tetragonal CrGaAsO6 (No. 102) by r²SCAN+U → Cr local moment 1.76 μB
CrP4 (C2/c) by DFT (r2SCAN) → elastic stiffness constant C44 29.5 GPa, elastic stiffness constant C55 73.9 GPa, elastic stiffness constant C66 141 GPa, elastic stiffness constant C15 17.2 GPa, elastic stiffness constant C25 3.6 GPa, elastic stiffness constant C35 40.7 GPa
I-42d magnesium silicon arsenide (110)/I-42d silver gallium sulfide (110) by r²SCAN+rVV10 with HSE06 band edges (remark: not checked against measurements) → valence band lineup (MgSiAs2 measured from AgGaS2) 0.80 eV, conduction band lineup (MgSiAs2 measured from AgGaS2) 0.28 eV
1T-HfTe2 (P-3m1), Ge substituting for Te, 1 in 18 by r²SCAN+D3(BJ) → ΔE_sub 2.7 eV
rhombohedral Al4Pt2Rh (No. 166) by DFT (r2SCAN) → interband imaginary permittivity ε″ at 0.5 eV 11, interband imaginary permittivity ε″ at 0.75 eV 19, interband imaginary permittivity ε″ at 1 eV 29, interband imaginary permittivity ε″ at 1.25 eV 23, interband imaginary permittivity ε″ at 1.5 eV 20, interband imaginary permittivity ε″ at 2 eV 24
monoclinic Gd3ONSe2 (No. 12), at 600 K by DFT (r2SCAN) → a-axis phonon thermal conductivity κph 1.6 W m⁻¹ K⁻¹, phonon thermal conductivity along b 2.7 W m⁻¹ K⁻¹, c-axis phonon thermal conductivity kph 1.5 W m⁻¹ K⁻¹
Pd5Au2O8 (P-1), (103) surface by DFT (r2SCAN) → valence band maximum below the vacuum level 5.7 eV
hexagonal PdRh5Ti3 (No. 193) by DFT (r2SCAN) → average Bader charge of Ti 1.53 e, average Bader charge of Rh -0.81 e, average Bader charge of Pd -0.55 e
orthorhombic ZnK2Si4O10 (No. 19) by r²SCAN + SOC → spin-splitting energy ΔE (VB) 1 meV, spin splitting ΔCB 0.00 meV
orthorhombic Pt2Y2Si3 (No. 63) by DFT (r2SCAN) → worst-axis ρ0λ 45.0 ×10⁻¹⁶ Ω m²
rhombohedral MgCu2O4 (No. 160) by DFT (r2SCAN) (remark: without LO-TO splitting) → highest optical phonon frequency at Γ 671 1/cm
monoclinic HgAg2SiTe3Se (No. 8) by HSE06 + SOC → undoped Seebeck coefficient at 600 K in the density-of-states scattering model -516 μV/K, undoped Seebeck coefficient at 900 K in the density-of-states scattering model -362 μV/K
monoclinic Zn2Mg2CdS2Te3 (No. 8) by DFT-PBEsol (remark: doubtful) → static dielectric constant ε0 10
monoclinic Sn3ZrS7Se (No. 6), 2D slab, 2 layers by DFT (LDA) → calculated Eg 0.2 eV
monoclinic Ni4Sr3As4 (No. 12) by DFT (r2SCAN) → formation energy -0.8 eV per atom
monoclinic NbZrSi2 (No. 14), no spin by DFT (r2SCAN) → volume 17 Å³ per atom
Ca3Ni2Ga3 (Cmcm) by DFT (r2SCAN) → absorption cross section per unit volume of a small sphere in water from 400 to 700 nm 25 μm²/μm³, absorption cross section per unit volume of a small sphere in water from 700 to 1350 nm 5.7 μm²/μm³
monoclinic PdIrLa4 (No. 11) by DFT (r2SCAN) → interband imaginary permittivity ε″ at 3 eV 11, interband imaginary permittivity ε″ at 5 eV 7.4
Ta2FeAl3 (P63/mmc) by DFT (r2SCAN) → average QTAIM atomic volume of Ta 17.8 Å3, average QTAIM atomic volume of Fe 21.4 Å3, average QTAIM atomic volume of Al 9.9 Å3
monoclinic Zn4Ni2Sc3 (No. 12) by DFT (r2SCAN) → plasma frequency ωp 3.51 eV, rms band velocity at the Fermi level 3.60 ×10⁵ m/s, figure of merit ρ0λ 15.4 ×10⁻¹⁶ Ω m², ħω_p,min 2.29 eV, maximum plasma frequency 4.38 eV, resistivity × MFP along the best axis 10.3 ×10⁻¹⁶ Ω m²
trigonal Ta2CdBa3O9 (No. 164), substitutional In on the Cd site (InCd) by hybrid DFT (HSE06) (remark: further charges may be stable) → transition level (+1/-1) above Ev 4.93 eV, transition level (+1/-1) below Ec 0.16 eV
CsK2InBi2 (Ibam) by r²SCAN+rVV10 → In 5p electron count per atom (filled states) 1.9, Bi 6s electron count per atom (filled states) 1.7, centroid of the occupied Bi 6s PDOS (E_VBM = 0) -9.91 eV, Bi 6p electron count per atom (filled states) 4.1, centroid of the occupied Bi 6p PDOS (E_VBM = 0) -1.03 eV
orthorhombic Pt5Co(010) (No. 65), 5.8 Å film by MEAM (force field) → surface formation energy 2.4 J/m2
orthorhombic CuPt6Co5 (No. 65) by DFT (r2SCAN) → net magnetization 0.91 T, spin polarization at the Fermi level -56 %